Q: What does r²SCAN give for Y2Au3Al4Si2 in Cmmm?
A: The energy above the ground-state hull is 0.0 meV/atom, the cohesive energy is 4.56 eV atom⁻¹, the density of states at the Fermi level is 0.29 per eV per atom, the γ_band is 7.6 mJ/(mol K²), the density ρ is 7.41 g cm⁻³ and the heat of formation with spin-orbit effects included is -0.762 eV atom⁻¹.

Q: What does r2SCAN+U+rVV10 give for I6 Mn1 Na2 Rb1 in No. 1?
A: The energy above the ground-state hull is 112 meV/atom, the density of states at the Fermi level is 0.05 per eV per atom, the γ_band is 1.2 mJ/(mol K²), the density ρ is 4.04 g cm⁻³ and the heat of formation with spin-orbit effects included is -1.075 eV atom⁻¹.

Q: What does r²SCAN give for Ga2 Ge1 La1 in No. 123?
A: The energy above the ground-state hull is 196 meV/atom, the cohesive energy is 3.84 eV atom⁻¹, the density of states at the Fermi level is 0.46 per eV per atom, the γ_band is 4.28 mJ/(mol K²) and the density ρ is 6.63 g cm⁻³.

Q: What does r2SCAN+rVV10 give for As4 Pd1 Sr3 in No. 71?
A: The energy above the ground-state hull is 50 meV/atom, the cohesive energy is 3.87 eV atom⁻¹, the density of states at the Fermi level is 0.19 per eV per atom, the γ_band is 3.68 mJ/(mol K²) and the density ρ is 5.17 g cm⁻³.

Task: estimate the r²SCAN result for Ge2 Ni1 Sr2 in No. 12.
Answer: energy above the ground-state hull 93 meV/atom, cohesive energy 3.73 eV atom⁻¹, density of states at the Fermi level 0.60 per eV per atom, γ_band 7.10 mJ/(mol K²) and density ρ 5.21 g cm⁻³

Q: What does r²SCAN give for Au1 Rh2 Ta1 in No. 123?
A: The energy above the ground-state hull is 36 meV/atom, the cohesive energy is 6.00 eV atom⁻¹, the density of states at the Fermi level is 0.12 per eV per atom, the γ_band is 1.12 mJ/(mol K²), the density ρ is 15.88 g cm⁻³ and the heat of formation with spin-orbit effects included is -0.463 eV atom⁻¹.

Q: What does r²SCAN give for Cr1 Ir3 in No. 221?
A: The energy above the ground-state hull is 0.0 meV/atom, the cohesive energy is 6.46 eV atom⁻¹, the density of states at the Fermi level is 0.70 per eV per atom, the γ_band is 6.64 mJ/(mol K²), the density ρ is 18.93 g cm⁻³ and the heat of formation with spin-orbit effects included is -0.252 eV atom⁻¹.

Task: estimate the r²SCAN result for Sr3Au2Sn2 in C2/m.
Answer: energy above the ground-state hull 33 meV/atom, cohesive energy 3.46 eV atom⁻¹, density of states at the Fermi level 0.38 per eV per atom, γ_band 6.37 mJ/(mol K²), density ρ 6.88 g cm⁻³ and heat of formation with spin-orbit effects included -0.779 eV atom⁻¹